First-principles data

* BaNiPdAs2 (I-4m2): r2SCAN field gradient Vzz (Ba) -3.63 ×10²¹ V/m², field gradient's asymmetry (Ba) 0.00, quadrupole coupling size (Ba) 20.7 MHz, highest NQR line (Ba) 10.4 MHz, field gradient Vzz (Ni) 0.38 ×10²¹ V/m², field gradient's asymmetry (Ni) 0.00
* kappa-Hf9Mo4S: r2SCAN formation energy -0.31 eV/atom
* Sc2Rh5ZnB2 (P4/mbm): r2SCAN permittivity at 633 nm (ε1) 4.3, permittivity at 633 nm (ε2) 19
* YPt2Ga2 (P4/nmm): r2SCAN plasma frequency 4.22 eV, rms Fermi velocity 4.86 ×10⁵ m/s, resistivity times mean free path 15.3 ×10⁻¹⁶ Ω m², lowest plasma frequency 2.58 eV, highest plasma frequency 4.83 eV, resistivity times mean free path along best axis 11.8 ×10⁻¹⁶ Ω m²